{"compound": "Cu3VSe2S2", "space_group": "Cmm2", "system": "holes", "method": "HSE06 + SOC", "S at carrier concentration 1e+18 cm⁻³ and T = 600 K [μV K⁻¹]": 623, "S at carrier concentration 1e+19 cm⁻³ and T = 600 K [μV K⁻¹]": 428, "S at carrier concentration 1e+20 cm⁻³ and T = 600 K [μV K⁻¹]": 252, "S at carrier concentration 1e+21 cm⁻³ and T = 600 K [μV K⁻¹]": 116}
{"compound": "ZrP2O6F2", "space_group": "P-3m1", "system": "holes", "method": "r2SCAN + SOC", "S at carrier concentration 1e+18 cm⁻³ and T = 600 K [μV K⁻¹]": 717, "S at carrier concentration 1e+19 cm⁻³ and T = 600 K [μV K⁻¹]": 519, "S at carrier concentration 1e+20 cm⁻³ and T = 600 K [μV K⁻¹]": 321, "S at carrier concentration 1e+21 cm⁻³ and T = 600 K [μV K⁻¹]": 128}
{"compound": "Mo2Se3S", "space_group": "P-6m2", "system": "holes", "method": "r2SCAN + SOC", "remark": "The undoped crystal's own electrons and holes change the coefficient by 10 μV/K or more up to 10¹⁹ per cm³ at 600 K and up to 10¹⁹ at 900 K, and the second set's often at heavier doping and lower temperature too. Those values, of which some even have their sign reversed, hang on the gap, and on giving electrons and holes the same relaxation time. r2SCAN usually makes a gap too narrow", "S at carrier concentration 1e+18 cm⁻³ and T = 600 K [μV K⁻¹]": 100, "S at carrier concentration 1e+19 cm⁻³ and T = 600 K [μV K⁻¹]": 373, "S at carrier concentration 1e+20 cm⁻³ and T = 600 K [μV K⁻¹]": 214, "S at carrier concentration 1e+21 cm⁻³ and T = 600 K [μV K⁻¹]": 91}
{"compound": "BaTeS2", "space_group": "Imm2", "system": "holes", "method": "r2SCAN + SOC", "remark": "The undoped crystal's own electrons and holes change the coefficient by 10 μV/K or more up to 10¹⁸ per cm³ at 900 K, and the second set's often at heavier doping and lower temperature too. Those values hang on the gap, and on giving electrons and holes the same relaxation time. r2SCAN usually makes a gap too narrow. HSE06 gives these bands a gap of 1.64 eV", "S at carrier concentration 1e+18 cm⁻³ and T = 600 K [μV K⁻¹]": 559, "S at carrier concentration 1e+19 cm⁻³ and T = 600 K [μV K⁻¹]": 362, "S at carrier concentration 1e+20 cm⁻³ and T = 600 K [μV K⁻¹]": 184, "S at carrier concentration 1e+21 cm⁻³ and T = 600 K [μV K⁻¹]": 79}